Calculated properties

Calculations on hexagonal K3Mo2O7Br (P63/mmc) with HSE06 yield a calculated energy gap of 4.77 eV.